Calculated properties

Q: What does r2SCAN+SOC give for electrons as charge carriers in rhombohedral perovskite BiAlO$_{3}$?
A: The peak relaxation-time-normalized power factor at 300 K is 8.4 ×10¹⁰ W/(m K² s), the peak relaxation-time-normalized power factor at 600 K is 23 ×10¹⁰ W/(m K² s) and the peak relaxation-time-normalized power factor at 900 K is 39 ×10¹⁰ W/(m K² s).

Task: estimate the HSE06+SOC result for holes in Y$_{3}$Ag$_{3}$SnS$_{8}$ (R$\bar{3}$m).
Answer: peak relaxation-time-normalized power factor at 300 K 22 ×10¹⁰ W/(m K² s), peak relaxation-time-normalized power factor at 600 K 41 ×10¹⁰ W/(m K² s) and peak relaxation-time-normalized power factor at 900 K 60 ×10¹⁰ W/(m K² s)

Q: What does r2SCAN+SOC give for holes in BaZnF4 (Cmc21)?
A: The peak relaxation-time-normalized power factor at 300 K is 30 ×10¹⁰ W/(m K² s), the peak relaxation-time-normalized power factor at 600 K is 39 ×10¹⁰ W/(m K² s) and the peak relaxation-time-normalized power factor at 900 K is 41 ×10¹⁰ W/(m K² s).

Q: What does r2SCAN+SOC give for electrons as charge carriers in BiCuO$_{3}$ (Pnma) (remark: The undoped crystal's own electrons and holes change the coefficient by 10 μV/K or more up to 10¹⁸ per cm³ at 600 K and up to 10¹⁹ at 900 K, and the second set's often at heavier doping and lower temperature too. Those values hang on the gap, and on giving electrons and holes the same relaxation time. r2SCAN usually makes a gap too narrow)?
A: The peak relaxation-time-normalized power factor at 300 K is 20 ×10¹⁰ W/(m K² s), the peak relaxation-time-normalized power factor at 600 K is 33 ×10¹⁰ W/(m K² s) and the peak relaxation-time-normalized power factor at 900 K is 36 ×10¹⁰ W/(m K² s).

Task: estimate the HSE06+SOC result for holes in SrSnGeO$_{5}$ (C2/c).
Answer: peak relaxation-time-normalized power factor at 300 K 15 ×10¹⁰ W/(m K² s), peak relaxation-time-normalized power factor at 600 K 20 ×10¹⁰ W/(m K² s) and peak relaxation-time-normalized power factor at 900 K 20 ×10¹⁰ W/(m K² s)

Q: What does HSE06+SOC give for electrons as charge carriers in Ag$_{3}$HfF$_{7}$ (Cm)?
A: The peak relaxation-time-normalized power factor at 300 K is 3.4 ×10¹⁰ W/(m K² s), the peak relaxation-time-normalized power factor at 600 K is 9.4 ×10¹⁰ W/(m K² s) and the peak relaxation-time-normalized power factor at 900 K is 17 ×10¹⁰ W/(m K² s).

Q: What does r2SCAN+SOC give for electrons as charge carriers in Na$_{2}$B$_{2}$O$_{4}$(OH)$_{4}$·6H$_{2}$O (P$\bar{1}$)?
A: The peak relaxation-time-normalized power factor at 300 K is 7.3 ×10¹⁰ W/(m K² s), the peak relaxation-time-normalized power factor at 600 K is 15 ×10¹⁰ W/(m K² s) and the peak relaxation-time-normalized power factor at 900 K is 19 ×10¹⁰ W/(m K² s).

Q: What does r2SCAN+SOC give for electrons as charge carriers in Bi$_{3}$InTe$_{6}$ (R3m) (remark: The undoped crystal's own electrons and holes change the coefficient by 10 μV/K or more up to 10¹⁹ per cm³ at 300 K, up to 10¹⁹ at 600 K and up to 10²⁰ at 900 K, and the second set's often at heavier doping and lower temperature too. Those values hang on the gap, and on giving electrons and holes the same relaxation time. r2SCAN usually makes a gap too narrow. HSE06 gives these bands a gap of 0.03 eV)?
A: The maximum power factor per unit relaxation time (PF/τ) for Seebeck magnitudes ≥ 100 μV/K at 300 K is 1.4 ×10¹⁰ W/(m K² s).

Task: estimate the r2SCAN+SOC result for holes in BiTeI (P3m1) (remark: The undoped crystal's own electrons and holes change the coefficient by 10 μV/K or more up to 10¹⁹ per cm³ at 600 K and up to 10¹⁹ at 900 K, and the second set's often at heavier doping and lower temperature too. Those values, of which some even have their sign reversed, hang on the gap, and on giving electrons and holes the same relaxation time. r2SCAN usually makes a gap too narrow. HSE06 gives these bands a gap of 0.44 eV).
Answer: maximum power factor per unit relaxation time (PF/τ) for Seebeck magnitudes ≥ 100 μV/K at 300 K 3.9 ×10¹⁰ W/(m K² s)

Q: What does HSE06+SOC give for electrons as charge carriers in Sb$_{2}$O$_{5}$ (C2/c)?
A: The peak relaxation-time-normalized power factor at 300 K is 2.1 ×10¹⁰ W/(m K² s), the peak relaxation-time-normalized power factor at 600 K is 5.9 ×10¹⁰ W/(m K² s) and the peak relaxation-time-normalized power factor at 900 K is 11 ×10¹⁰ W/(m K² s).

Task: estimate the HSE06+SOC result for electrons as charge carriers in K$_{2}$PdAs$_{2}$ (Cmcm).
Answer: peak relaxation-time-normalized power factor at 300 K 32 ×10¹⁰ W/(m K² s), peak relaxation-time-normalized power factor at 600 K 61 ×10¹⁰ W/(m K² s) and peak relaxation-time-normalized power factor at 900 K 86 ×10¹⁰ W/(m K² s)

Task: estimate the r2SCAN+SOC result for electrons as charge carriers in SrAg$_{2}$Si$_{2}$ (I4/mmm) (remark: The undoped crystal's own electrons and holes change the coefficient by 10 μV/K or more up to 10²¹ per cm³ at 300 K, up to 10²¹ at 600 K and up to 10²¹ at 900 K, and the second set's often at heavier doping and lower temperature too. Those values, of which some even have their sign reversed, hang on the overlap, and on giving electrons and holes the same relaxation time. r2SCAN can close a real gap).
Answer: peak relaxation-time-normalized power factor at 300 K 0.0084 ×10¹⁰ W/(m K² s) and peak relaxation-time-normalized power factor at 600 K 0.00042 ×10¹⁰ W/(m K² s)

Q: What does r2SCAN+SOC give for electrons as charge carriers in Ba$_{3}$(BO$_{3}$)(PO$_{4}$) (P6$_{3}$mc)?
A: The peak relaxation-time-normalized power factor at 300 K is 3.5 ×10¹⁰ W/(m K² s), the peak relaxation-time-normalized power factor at 600 K is 8.1 ×10¹⁰ W/(m K² s) and the peak relaxation-time-normalized power factor at 900 K is 12 ×10¹⁰ W/(m K² s).

Task: estimate the r2SCAN+SOC result for electrons as charge carriers in BaCuSF (P4/nmm).
Answer: maximum power factor per unit relaxation time (PF/τ) for Seebeck magnitudes ≥ 100 μV/K at 900 K 18 ×10¹⁰ W/(m K² s)

Q: What does r2SCAN+SOC give for electrons as charge carriers in Ca$_{4}$GeSi (R$\bar{3}$m) (remark: The undoped crystal's own electrons and holes change the coefficient by 10 μV/K or more up to 10¹⁸ per cm³ at 600 K and up to 10¹⁹ at 900 K, and the second set's often at heavier doping and lower temperature too. Those values hang on the gap, and on giving electrons and holes the same relaxation time. r2SCAN usually makes a gap too narrow)?
A: The peak relaxation-time-normalized power factor at 300 K is 8.0 ×10¹⁰ W/(m K² s), the peak relaxation-time-normalized power factor at 600 K is 22 ×10¹⁰ W/(m K² s) and the peak relaxation-time-normalized power factor at 900 K is 40 ×10¹⁰ W/(m K² s).

Q: What does HSE06+SOC give for electrons as charge carriers in Cd$_{3}$SiO$_{5}$ (P4/nmm)?
A: The peak relaxation-time-normalized power factor at 300 K is 2.3 ×10¹⁰ W/(m K² s), the peak relaxation-time-normalized power factor at 600 K is 6.2 ×10¹⁰ W/(m K² s) and the peak relaxation-time-normalized power factor at 900 K is 11 ×10¹⁰ W/(m K² s).

Task: estimate the HSE06+SOC result for electrons as charge carriers in BaLaAuTe$_{3}$ (Cmcm).
Answer: peak relaxation-time-normalized power factor at 300 K 4.9 ×10¹⁰ W/(m K² s), peak relaxation-time-normalized power factor at 600 K 13 ×10¹⁰ W/(m K² s) and peak relaxation-time-normalized power factor at 900 K 24 ×10¹⁰ W/(m K² s)

Q: What does r2SCAN+SOC give for holes in Cu$_{2}$BeSiS$_{4}$ (I$\bar{4}$2m)?
A: The maximum power factor per unit relaxation time (PF/τ) for Seebeck magnitudes ≥ 100 μV/K at 300 K is 9.7 ×10¹⁰ W/(m K² s).

Task: estimate the HSE06+SOC result for holes in CdSiSb2 (I-42d).
Answer: maximum power factor per unit relaxation time (PF/τ) for Seebeck magnitudes ≥ 100 μV/K at 300 K 3.2 ×10¹⁰ W/(m K² s) and maximum power factor per unit relaxation time (PF/τ) for Seebeck magnitudes ≥ 100 μV/K at 600 K 16 ×10¹⁰ W/(m K² s)

Task: estimate the r2SCAN+SOC result for holes in CuNb3O8 (P21/c) (remark: The undoped crystal's own electrons and holes change the coefficient by 10 μV/K or more up to 10¹⁹ per cm³ at 600 K and up to 10²⁰ at 900 K, and the second set's often at heavier doping and lower temperature too. Those values, of which some even have their sign reversed, hang on the gap, and on giving electrons and holes the same relaxation time. r2SCAN usually makes a gap too narrow. HSE06 gives these bands a gap of 1.76 eV; The holes are so heavy that they may hop rather than move in bands, which the calculation assumes).
Answer: peak relaxation-time-normalized power factor at 300 K 5.7 ×10¹⁰ W/(m K² s) and peak relaxation-time-normalized power factor at 600 K 5.5 ×10¹⁰ W/(m K² s)

Q: What does r2SCAN+SOC give for holes in NdTe$_{2}$ (P4/nmm) (remark: The undoped crystal's own electrons and holes change the coefficient by 10 μV/K or more up to 10²⁰ per cm³ at 300 K, up to 10²¹ at 600 K and up to 10²¹ at 900 K, and the second set's often at heavier doping and lower temperature too. Those values, of which some even have their sign reversed, hang on the overlap, and on giving electrons and holes the same relaxation time. r2SCAN can close a real gap)?
A: The peak relaxation-time-normalized power factor at 300 K is 0.032 ×10¹⁰ W/(m K² s), the peak relaxation-time-normalized power factor at 600 K is 0.083 ×10¹⁰ W/(m K² s) and the peak relaxation-time-normalized power factor at 900 K is 0.047 ×10¹⁰ W/(m K² s).

Task: estimate the HSE06+SOC result for holes in ZnAl$_{4}$O$_{7}$ (C2/c) (remark: The holes are so heavy that they may hop rather than move in bands, which the calculation assumes).
Answer: peak relaxation-time-normalized power factor at 600 K 9.9 ×10¹⁰ W/(m K² s) and peak relaxation-time-normalized power factor at 900 K 9.8 ×10¹⁰ W/(m K² s)

Q: What does HSE06+SOC give for holes in Sr2MgP2 (Cmc21)?
A: The maximum power factor per unit relaxation time (PF/τ) for Seebeck magnitudes ≥ 100 μV/K at 300 K is 8.8 ×10¹⁰ W/(m K² s).

Task: estimate the HSE06+SOC result for electrons as charge carriers in Mg$_{2}$HgZnS$_{4}$ (I$\bar{4}$2m).
Answer: peak relaxation-time-normalized power factor at 300 K 1.9 ×10¹⁰ W/(m K² s), peak relaxation-time-normalized power factor at 600 K 5.3 ×10¹⁰ W/(m K² s) and peak relaxation-time-normalized power factor at 900 K 9.4 ×10¹⁰ W/(m K² s)